Calculated properties

At the r2SCAN+U level, FeV2O6 in C2/c shows a maximum magnetic moment on an individual atom of 3.44 Bohr magnetons, a saturation magnetisation μ_0M_s of 0.00 T and a ferromagnetic stabilization energy relative to the lowest competing magnetic order of -1 meV per magnetic atom.
At the r²SCAN level, La3CS2 in C2/c shows a mean energy of the filled sulfur 3p states measured from the Fermi level of -4.31 eV.
At the r²SCAN level, silicon dissolved at low concentration in SrAg4Sb2 in R-3m (remark: it replaces Sb; with a chemical potential of 0.0 eV for the replaced atom) shows a solution energy relative to the elemental solute of 0.91 eV.
According to r2SCAN+rVV10, a film of NiAl(110) (Pm-3m) on BiOF(001) (P4/nmm) has a shortest nearest-neighbor distance across the interface of 1.90 Å and an interface dipole of 1.32 eV.
According to r2SCAN0, LuNiSi3 in Cmmm has an E_form of -0.68 eV atom⁻¹.
According to r²SCAN, Cs2Cm2O5 in C2/m (remark: the magnetic order is undecided) has a maximum magnetic moment on an individual atom of 6.28 Bohr magnetons, a saturation magnetisation μ_0M_s of 0.00 T, an unsigned degree of spin polarisation at E_F of 0.00 % and a ferromagnetic stabilization energy relative to the lowest competing magnetic order of -14 meV per magnetic atom.
At the r2SCAN shifted to the HSE06 gap level, Pb4Zr3TiO12 in Cm shows an optical absorption edge at 1 μm⁻¹ (direct transitions only) of 4.05 eV, a calculated absorption onset relative to the band gap of 0.07 eV, an optical absorption edge at 10 μm⁻¹ (direct transitions only) of 4.55 eV, a direct-transition absorption coefficient α(589 nm) of 0.00 per μm and a maximum theoretical PV efficiency for a 0.5-micrometer-thick absorber (direct absorption only) of 0.0 %.
According to r2SCAN+SOC, Fe4NiPd3 in C2/m has a Ni orbital magnetic moment (spin quantization axis along [−0.01 0 1]) of 0.065 Bohr magnetons and a m_orb(Ni) for M ∥ b of 0.046 Bohr magnetons.
According to r²SCAN, Ag2ZnSiO4 in C2221 has an E_form of -1.59 eV atom⁻¹.
At the r2SCAN+U level, YbMnF5 in C2/c shows a magnitude of the Yb spin magnetic moment with spin-orbit coupling of 0.75 Bohr magnetons, a magnitude of the Mn spin magnetic moment with spin-orbit coupling of 4.09 Bohr magnetons and a total spin magnetic moment with spin-orbit coupling of 4.09 μB per formula unit.
According to r²SCAN, SrIn2SnO6 in R-3 (at 600 K) has a median v_g of heat-carrying phonons along the direction of lowest κ of 1.8 km s⁻¹ and a median phonon scattering time for heat-carrying modes in the direction of poorest heat conduction of 8.1 ps.
According to r2SCAN+rVV10, As8Te3 in R-3m (remark: metallic, and in good metals electrons carry most of the heat) has a B/G of 1.52, a longitudinal wave velocity of 3.54 km s⁻¹, a sound velocity v_T (shear mode) of 2.09 km s⁻¹, an average elastic wave velocity v_m of 2.32 km s⁻¹, a Debye temp. of 238 K and a minimum lattice thermal conductivity of 0.51 W m⁻¹ K⁻¹.
According to r²SCAN, TmTi2Ga4 in I4/mmm has an intraband plasma frequency of 2.77 eV, a root mean square (RMS) electron velocity on the Fermi surface of 3.18 ×10⁵ m/s, a λ × ρ_0 of 21.6 ×10⁻¹⁶ Ω m², a minimum plasma frequency of 2.67 eV, a ħω_p (max) of 2.98 eV and a resistivity scaling figure of merit ρλ for the best axis of 20.0 ×10⁻¹⁶ Ω m².
According to r2SCAN+U, Sr2NpO4 in Pbam has a net magnetic moment μ of 0.43 μB/atom.
According to r2SCAN+rVV10, C16H14F3N3O3 in P-1 has an E_form of -0.38 eV atom⁻¹.
According to HSE06, Sc2InN3 in C2/c has a calculated bandgap of 2.51 eV.